Computed values

MACE-MPA-0+D3(BJ) (machine-learned potential) predicts that AlIn3O6 (R3) has a cell volume V (hexagonal axes) of 350.5 Å³, a number of formula units Z of 3 and a volume per atom of 11.68 Å³. DFT-LDA predicts that Heusler Co2MnSi (Fm-3m) has a conventional cell volume of 167.0 Å³, a number of atoms in the cell of 16 and a volume per atom of 10.44 Å³. DFT (PBE) predicts that Nb2IrB2 (Cmmm) has a cell volume V (Z = 2) of 120.8 Å³. TPSS predicts that AgGaS2 (silver gallium sulfide) (P-4m2) has a unit-cell volume (Z = 1) of 87.56 Å³ and a volume per atom of 21.89 Å³.